First-principles data

- Ca6O8Sn (Fm-3m), conduction electrons: HSE06+SOC thermopower at room temperature for a doping level of 1e+18 cm⁻³ -379 μV/K, thermopower at room temperature for a doping level of 1e+19 cm⁻³ -190 μV/K, thermopower at room temperature for a doping level of 1e+20 cm⁻³ -57 μV/K
- BaH2O10V2Zn3 (R-3m), p-type carriers: r2SCAN+SOC thermopower at room temperature for a doping level of 1e+18 cm⁻³ 699 μV/K, thermopower at room temperature for a doping level of 1e+19 cm⁻³ 501 μV/K, thermopower at room temperature for a doping level of 1e+20 cm⁻³ 305 μV/K, thermopower at room temperature for a doping level of 1e+21 cm⁻³ 122 μV/K
- Se4Y2Zn spinel, p-type carriers: r2SCAN+SOC (remark: The undoped crystal's own electrons and holes change the coefficient by 10 μV/K or more up to 10¹⁸ per cm³ at 600 K and up to 10¹⁹ at 900 K, and the second set's often at heavier doping and lower temperature too. Those values, of which some even have their sign reversed, hang on the gap, and on giving electrons and holes the same relaxation time. r2SCAN usually makes a gap too narrow. HSE06 gives these bands a gap of 0.91 eV) thermopower at room temperature for a doping level of 1e+18 cm⁻³ 500 μV/K, thermopower at room temperature for a doping level of 1e+19 cm⁻³ 304 μV/K, thermopower at room temperature for a doping level of 1e+20 cm⁻³ 129 μV/K, thermopower at room temperature for a doping level of 1e+21 cm⁻³ 37 μV/K
- stannic sulfide (R-3m), conduction electrons: r2SCAN+SOC thermopower at room temperature for a doping level of 1e+18 cm⁻³ -555 μV/K, thermopower at room temperature for a doping level of 1e+19 cm⁻³ -358 μV/K, thermopower at room temperature for a doping level of 1e+20 cm⁻³ -168 μV/K, thermopower at room temperature for a doping level of 1e+21 cm⁻³ -32 μV/K
- YIr4B4 (P42/n), electrons: HSE06+SOC thermopower at room temperature for a doping level of 1e+18 cm⁻³ 10 μV/K, thermopower at room temperature for a doping level of 1e+19 cm⁻³ 10 μV/K, thermopower at room temperature for a doping level of 1e+20 cm⁻³ 11 μV/K, thermopower at room temperature for a doping level of 1e+21 cm⁻³ 9 μV/K
- Ag3NO3Se (R3c), p-type carriers: r2SCAN+SOC (remark: The undoped crystal's own electrons and holes change the coefficient by 10 μV/K or more up to 10¹⁹ per cm³ at 900 K, and the second set's often at heavier doping and lower temperature too. Those values, of which some even have their sign reversed, hang on the gap, and on giving electrons and holes the same relaxation time. r2SCAN usually makes a gap too narrow. HSE06 gives these bands a gap of 1.84 eV) thermopower at room temperature for a doping level of 1e+18 cm⁻³ 724 μV/K, thermopower at room temperature for a doping level of 1e+19 cm⁻³ 525 μV/K, thermopower at room temperature for a doping level of 1e+20 cm⁻³ 328 μV/K, thermopower at room temperature for a doping level of 1e+21 cm⁻³ 139 μV/K
- CaCuScSe3 (P21/m), electrons: r2SCAN+SOC (remark: The undoped crystal's own electrons and holes change the coefficient by 10 μV/K or more up to 10¹⁸ per cm³ at 600 K and up to 10¹⁹ at 900 K, and the second set's often at heavier doping and lower temperature too. Those values hang on the gap, and on giving electrons and holes the same relaxation time. r2SCAN usually makes a gap too narrow. HSE06 gives these bands a gap of 1.21 eV) thermopower at room temperature for a doping level of 1e+18 cm⁻³ -490 μV/K, thermopower at room temperature for a doping level of 1e+19 cm⁻³ -294 μV/K, thermopower at room temperature for a doping level of 1e+20 cm⁻³ -112 μV/K, thermopower at room temperature for a doping level of 1e+21 cm⁻³ -22 μV/K
- In2GeSe4 (C2/m), electrons: r2SCAN+SOC (remark: The undoped crystal's own electrons and holes change the coefficient by 10 μV/K or more up to 10¹⁹ per cm³ at 600 K and up to 10²⁰ at 900 K, and the second set's often at heavier doping and lower temperature too. Those values hang on the gap, and on giving electrons and holes the same relaxation time. r2SCAN usually makes a gap too narrow. HSE06 gives these bands a gap of 0.56 eV) thermopower at room temperature for a doping level of 1e+18 cm⁻³ -416 μV/K, thermopower at room temperature for a doping level of 1e+19 cm⁻³ -236 μV/K, thermopower at room temperature for a doping level of 1e+20 cm⁻³ -103 μV/K, thermopower at room temperature for a doping level of 1e+21 cm⁻³ -30 μV/K
- As2Ge5Te8 (P-3m1), conduction electrons: HSE06+SOC thermopower at room temperature for a doping level of 1e+18 cm⁻³ -113 μV/K, thermopower at room temperature for a doping level of 1e+19 cm⁻³ -305 μV/K, thermopower at room temperature for a doping level of 1e+20 cm⁻³ -105 μV/K
- O5SrTi2 (Cmcm), p-type carriers: HSE06+SOC thermopower at room temperature for a doping level of 1e+18 cm⁻³ 632 μV/K, thermopower at room temperature for a doping level of 1e+19 cm⁻³ 433 μV/K, thermopower at room temperature for a doping level of 1e+20 cm⁻³ 236 μV/K, thermopower at room temperature for a doping level of 1e+21 cm⁻³ 63 μV/K
- BaMgO8Se2 (R-3), conduction electrons: r2SCAN+SOC thermopower at room temperature for a doping level of 1e+18 cm⁻³ -418 μV/K, thermopower at room temperature for a doping level of 1e+19 cm⁻³ -226 μV/K, thermopower at room temperature for a doping level of 1e+20 cm⁻³ -76 μV/K
- strontium tellurite (P21/c), p-type carriers: r2SCAN+SOC (remark: The holes are so heavy that they may hop rather than move in bands, which the calculation assumes) thermopower at room temperature for a doping level of 1e+18 cm⁻³ 761 μV/K, thermopower at room temperature for a doping level of 1e+19 cm⁻³ 562 μV/K, thermopower at room temperature for a doping level of 1e+20 cm⁻³ 365 μV/K, thermopower at room temperature for a doping level of 1e+21 cm⁻³ 171 μV/K
- B2O5Sn2 (P1), p-type carriers: HSE06+SOC thermopower at room temperature for a doping level of 1e+18 cm⁻³ 719 μV/K, thermopower at room temperature for a doping level of 1e+19 cm⁻³ 521 μV/K, thermopower at room temperature for a doping level of 1e+20 cm⁻³ 323 μV/K, thermopower at room temperature for a doping level of 1e+21 cm⁻³ 122 μV/K
- gamma-indium sesquiselenide (P61), p-type carriers: r2SCAN+SOC thermopower at room temperature for a doping level of 1e+18 cm⁻³ 540 μV/K, thermopower at room temperature for a doping level of 1e+19 cm⁻³ 346 μV/K, thermopower at room temperature for a doping level of 1e+20 cm⁻³ 176 μV/K, thermopower at room temperature for a doping level of 1e+21 cm⁻³ 63 μV/K
- double perovskite Ba2LuO6Sb, conduction electrons: r2SCAN+SOC thermopower at room temperature for a doping level of 1e+18 cm⁻³ -366 μV/K, thermopower at room temperature for a doping level of 1e+19 cm⁻³ -180 μV/K, thermopower at room temperature for a doping level of 1e+20 cm⁻³ -53 μV/K
- C2H5KN3O3PS2 (P-1), conduction electrons: HSE06+SOC (remark: The electrons are so heavy that they may hop rather than move in bands, which the calculation assumes) thermopower at room temperature for a doping level of 1e+18 cm⁻³ -673 μV/K, thermopower at room temperature for a doping level of 1e+19 cm⁻³ -474 μV/K, thermopower at room temperature for a doping level of 1e+20 cm⁻³ -277 μV/K, thermopower at room temperature for a doping level of 1e+21 cm⁻³ -86 μV/K